SrLaTi2O5N in Pc was studied in r2SCAN, where its shear modulus equals 89 GPa and its Young's modulus equals 228 GPa.